Er2S4Sr in Pnma by r2SCAN meta-GGA → electron mass (along b) 0.30 m_e, electron mass (along c) 0.66 m_e, electron mass (along a) 1.0 m_e
CsNaRbSb in P-3m1 by r²SCAN+rVV10 → electron mass (in the ab plane) 0.17 m_e, electron mass (along c) 0.24 m_e
Bi2Na3S6Y in C2/m by r2SCAN meta-GGA → electron mass (along b) 0.41 m_e, electron mass (along a) 0.41 m_e, electron mass (normal to the ab plane) 26 m_e
MnO4V in Cmcm by r²SCAN+U → electron mass (along c) 1.2 m_e, electron mass (along b) 4.2 m_e
LiTlPb2Cl6 in R3 by r²SCAN+rVV10 → electron mass (in the ab plane) 1.4 m_e, electron mass (along c) 1.6 m_e
AcBaFeO4 in I4mm by r²SCAN+U → electron mass (in the ab plane) 18 m_e, electron mass (along c) 5.5 m_e
BiCl6Pu in R-3 by r²SCAN+rVV10 → electron mass (in the ab plane) 8.3 m_e, electron mass (along c) 6.1 m_e
EuO8Se2V in P-1 by r2SCAN meta-GGA → electron mass (along a) 20 m_e
NaLuP2Se6 in P-31c by r²SCAN+rVV10 → electron mass (in the ab plane) 1.1 m_e, electron mass (along c) 6.0 m_e
Na3LiPb2O6 in C2/m by r2SCAN meta-GGA → electron mass (along a) 0.34 m_e, electron mass (along b) 0.34 m_e, electron mass (normal to the ab plane) 0.41 m_e
Cl6IrLiRb in P312 by r²SCAN+rVV10 → electron mass (in the ab plane) 12 m_e, electron mass (along c) 16 m_e
CuF3Tl in I4/mcm by r2SCAN meta-GGA → electron mass (in the ab plane) 11 m_e, electron mass (along c) 1.7 m_e